Simulation summary

- TaMn2Ni9 [P4/mmm]: DFT-r2SCAN Re εr at 633 nm wavelength 3.5, ε2 at 633 nm 33
- trigonal AlLaSi2 [P-3m1, trigonal]: DFT-r2SCAN Re εr at 633 nm wavelength 2.1, ε2 at 633 nm 17
- rhombohedral HfRu4Y3 [R-3m, rhombohedral]: DFT-r2SCAN Re εr at 633 nm wavelength 0.44, ε2 at 633 nm 15
- orthorhombic S2Sc3Se [Immm, orthorhombic]: DFT-r2SCAN Re εr at 633 nm wavelength -5.4, ε2 at 633 nm 3.0